crystal & space group & system & method & remark & result & experiment \\
\hline
PuRhH$_{5}$ & Immm, #71 & - & DFT (r2SCAN) & - & net magnetic moment μ 0.73 μ_B/atom & - \\
GaSb$_{0.4375}$As$_{0.5625}$/Al$_{0.5}$In$_{0.5}$P, coherently strained to (001)-oriented GaAs & - & - & HSE06 + spin-orbit coupling & - & conduction band offset ΔE$_{c}$ (positive if lower in GaSb0.4375As0.5625) -0.0290 eV; valence band offset ΔE$_{v}$ (positive if lower in Al0.5In0.5P) 1.36 eV; theoretical energy gap of GaSb0.4375As0.5625 0.866 eV; theoretical energy gap of Al0.5In0.5P 2.20 eV & - \\
AgZnInSe$_{3}$ & C222$_{1}$, #20 & carriers: holes & HSE06 with spin-orbit coupling where it matters, averaged at 300 K, over all directions & - & average hole effective mass (HSE06) 0.66 m_e & - \\
Mg3Ga2Al2 & Immm & - & DFT (r2SCAN) & - & mean atoms-in-molecules (AIM) charge on Mg 1.50 e; mean atoms-in-molecules (AIM) charge on Ga -1.90 e; mean atoms-in-molecules (AIM) charge on Al -0.34 e & - \\
CuBO2 & I-42d & Pr on Cu's site, in the growth that favours it most & r2SCAN with HSE06 band edges & further charges may be stable & formation energy for E$_{F}$ in the middle of the band gap 5.10 eV & - \\
alpha-LaS2 & P21/c & (10-1) surface, ending in La over S & DFT (r2SCAN) & - & outward shift δz of outer La atoms with respect to mid-slab -0.37 Å & - \\
Ba$_{2}$AgAuSb$_{2}$ & P$\bar{6}$m2, #187 & - & r2SCAN+rVV10 & - & electron occupation of the 5p subshell per barium atom 6.0; Ba 5p-band center vs. E$_{F}$ (occupied states) -14.08 eV; electron occupation of the 4d subshell per silver atom 9.9; Ag 4d-band center vs. E$_{F}$ (occupied states) -5.23 eV; electron occupation of the 5d subshell per gold atom 9.8; Au 5d-band center vs. E$_{F}$ (occupied states) -4.94 eV & - \\
CuAlAsO & P4/nmm & - & DFT (r2SCAN) & - & average interband ε₂ between 800 and 2500 nm 8.3 & - \\
C$_{10}$H$_{14}$LiN$_{5}$O$_{3}$ & P$\bar{1}$, #2 & - & r2SCAN+rVV10 & - & elastic constant C$_{45}$ 0.5 GPa; elastic constant C$_{46}$ -0.6 GPa; elastic constant C$_{56}$ -0.2 GPa & - \\
Zr$_{3}$MoN$_{5}$ & C2/m, #12 & - & DFT (r2SCAN) & - & E$_{f}$ -1.44 eV/atom & - \\
Pr$_{3}$TaO$_{7}$ & Cmcm, #63 & - & DFT (r2SCAN) & - & m$_{e}$* 2.70 m_e & - \\
Cs$_{3}$Cu$_{2}$HgF$_{9}$ & C2, #5 & - & r2SCAN+U & - & average volume per atom 16.7 Å³ per atom & - \\
PdPtZn$_{2}$ & P4/mmm, #123 & - & DFT (r2SCAN) & - & shear modulus μ 67.8 GPa; Young's modulus 181 GPa; Poisson's ratio (μ) 0.33; theoretical density 12.8 g/cm^3; hydrostatic bulk modulus 178 GPa; universal anisotropy 0.67 & - \\
ordered In$_{0.5}$Ga$_{0.5}$As & Fd$\bar{3}$m, #227 & - & DFT (r2SCAN) & - & theoretical energy band gap 0.00 eV & In0.5Ga0.5As (alloy, F-43m): band gap 0.72 eV (polycrystal, 300 K, direct, n = 5e16 to 2.5e18 cm-3, photoconductivity) \\
LiCuZrTe$_{3}$ & C2/m, #12 & - & DFT (r2SCAN) & - & theoretical energy band gap 0.40 eV & - \\
CeRuSiH & P4/nmm, #129 & - & DFT (r2SCAN) & - & Ce 5d projected DOS at the Fermi level (states/eV per Ce atom) 0.39; Ce 4f projected DOS at the Fermi level (states/eV per Ce atom) 0.95; Ru 4d projected DOS at the Fermi level (states/eV per Ru atom) 0.33; Si 3p projected DOS at the Fermi level (states/eV per Si atom) 0.19; H 1s projected DOS at the Fermi level (states/eV per H atom) 0.017 & - \\
CuInS2 & Pna21 & electrons & r2SCAN + spin-orbit coupling & The undoped crystal's own electrons and holes change the coefficient by 10 μV/K or more up to 10¹⁸ per cm³ at 600 K and up to 10¹⁹ at 900 K, and the second set's often at heavier doping and lower temperature too. Those values hang on the gap, and on giving electrons and holes the same relaxation time. r2SCAN usually makes a gap too narrow. HSE06 gives these bands a gap of 1.21 eV & Seebeck coefficient S at T = 600 K and doping concentration 1e+18 cm⁻³ -266 μV K⁻¹; Seebeck coefficient S at T = 600 K and doping concentration 1e+19 cm⁻³ -133 μV K⁻¹; Seebeck coefficient S at T = 600 K and doping concentration 1e+20 cm⁻³ -49 μV K⁻¹ & - \\
LuRuH$_{4}$ & Ama2, #40 & - & DFT (r2SCAN) & - & electronic DOS at the Fermi energy 0.10 per eV per atom & - \\
a-Ta$_{0.51}$La$_{0.34}$Nb$_{0.15}$O$_{2.16}$ & - & - & DFT (r2SCAN) & a learned potential made the glass & zero-frequency dielectric constant 21.360 & - \\
RbMg$_{2}$Cd$_{2}$Sb$_{3}$ & P$\bar{4}$m2, #115 & - & r2SCAN + spin-orbit coupling & - & SOC-induced valence-band spin splitting 13 meV; valence-band spin-splitting strength α$_{v}$ 0.24 eV Å; conduction band spin-splitting energy 0.00 meV & - \\
NbWSeS3 & Pm & - & r2SCAN+rVV10 & - & Nb 4d projected DOS at the Fermi level (states/eV per Nb atom) 0.92; W 5d projected DOS at the Fermi level (states/eV per W atom) 0.74; Se 4p projected DOS at the Fermi level (states/eV per Se atom) 0.12; S 3p projected DOS at the Fermi level (states/eV per S atom) 0.13 & - \\
Ca3Al2Si3O12 & Ia-3d & F on O's site & r2SCAN with HSE06 band edges & - & PL FWHM (300 K, hole capture, initial charge -1) 0.95 eV & - \\
Ra$_{2}$LaAmO$_{6}$ & I4/m, #87 & - & DFT (r2SCAN) & - & electron effective mass for density of states calculations 15 m_e; effective density of states in the conduction band at 300 K 1.4e+21 cm⁻³; energy offset of the next same-spin conduction band 0.00 eV; effective mass (holes) 10 m_e; valence-band density-of-states effective mass 13 m_e; effective valence band density of states (300 K) 1.2e+21 cm⁻³ & - \\
Cu3Sn & P63/mmc & W substituting for Cu, 1 in 18 & MS-B86bl & doubtful: it includes the strain energy of another functional's geometry & ΔE$_{sub}$ 2.17 eV & - \\
alpha-Rb$_{2}$C$_{2}$O$_{4}$ & - & - & DFT (r2SCAN) & - & m$_{e}$* 5.10 m_e & - \\
YTa$_{2}$Si$_{2}$ & I4/mmm, #139 & - & DFT (r2SCAN) & - & colour parameter L* 77; a* value 1; colour coordinate b* 2; C* (CIELAB color) 2 & - \\
K$_{2}$Zn$_{2}$Si$_{8}$O$_{19}$ & C2, #5 & - & DFT (r2SCAN) & signs depend on the cell's orientation & linear EO (Pockels) coefficient r$_{63}$ -0.01 pm/V; linear EO (Pockels) coefficient r$_{41}$ 0.00 pm/V & - \\
C$_{7}$H$_{8}$FNO$_{2}$S & P2$_{1}$/c, #14 & - & r2SCAN+rVV10 shifted to the HSE06 gap & - & index of refraction at 589 nm for light polarized 39° from the c-axis 1.63; refractive index along the b axis at 589 nm 1.71; 589 nm refractive index along an indicatrix axis inclined at 49° to a 1.85 & - \\
CdZnSn$_{2}$As$_{4}$ & I$\bar{4}$, #82 & calculated at 300 K & r2SCAN+rVV10 & - & frequency at 50% cumulative lattice thermal conductivity for 100 nm grains 46 cm⁻¹; frequency at 90% cumulative lattice thermal conductivity for 100 nm grains 111 cm⁻¹ & - \\
HgBe$_{2}$Se$_{3}$ & Cc, #9 & - & AMSET without the carriers' screening of phonons (r2SCAN's bands fitted to HSE06's, with spin-orbit coupling) & - & AMSET hole drift mobility at T = 900 K 5 cm² V⁻¹ s⁻¹; p-type PF_max (AMSET, 900 K) 8.1 μW/(cm K²); AMSET thermopower at 900 K for 10¹⁹ cm⁻³ hole doping 470 μV K⁻¹; maximum p-type thermoelectric figure of merit at 900 K (assumed κ$_{L}$) 0.53; AMSET-calculated p-type mobility at 900 K along the axis with the second-highest mobility 4 cm² V⁻¹ s⁻¹; Fröhlich scattering rate for holes in the pristine material at 900 K 351.2 per ps & - \\
LuNi$_{4}$Cd & F$\bar{4}$3m, #216 & - & DFT (r2SCAN) & - & average volume per atom 13.7 Å³ per atom & - \\
Li$_{5}$MoO$_{5}$ & C2/m, #12 & - & r2SCAN+U & - & energy offset ΔE to the next same-spin valence band 1.57 eV & - \\